Simulation summary

## Hf2GaTe [Cmcm]
r²SCAN+rVV10 results
Te 5s PDOS per atom integrated over occupied states: 1.7
occupied Te 5s band center relative to the Fermi level: -12.47 eV
Te 5p PDOS per atom integrated over occupied states: 4.3
occupied Te 5p band center relative to the Fermi level: -4.12 eV

## WPtRh [No. 107]
r2SCAN meta-GGA results
remark: doubtful
unscreened plasma frequency along c: 3.651 eV

## NO2 [No. 148]
rev-vdW-DF2 results
E_f: -0.17 eV/atom

## Gd3ScS [No. 221]
DFT (PBEsol) results
lowest zone-centre optic mode frequency (negative when imaginary): 55.55 cm^-1